Cu4SeS3 (space group Pmn21) was studied in DFT-r2SCAN, where its resistivity times mean free path along worst axis equals 13.2 ×10⁻¹⁶ Ω m². CaPd5Si (space group P4/mmm, No. 123) was studied in DFT-r2SCAN, where its resistivity times mean free path along worst axis equals 22.8 ×10⁻¹⁶ Ω m².